DFT results

Formula, Symmetry, Theory, Mean relative phonon linewidth at 300 K (r2SCAN+U) [%]
Cu(ClO3)2, "P2_1, monoclinic", Boltzmann equation in r2SCAN+U, 28.4